formula & space group & system & theory & computed VBM–CBM gap [eV] \\
\hline
monoclinic Ce$_4$N$_2$Te$_2$Se & C2/m & - & HSE06 hybrid DFT & 0.72 \\
monoclinic Ti$_3$TaNb (110) & C2/m & 9.6-Å-thick slab & HSE06 hybrid DFT & 0.00 \\
MgHf2N3 & Pnma & - & r2SCAN meta-GGA & 0.00 \\
tetragonal Ba$_3$Pb$_5$O$_8$ & I4mm & - & HSE06+D3 & 2.38 \\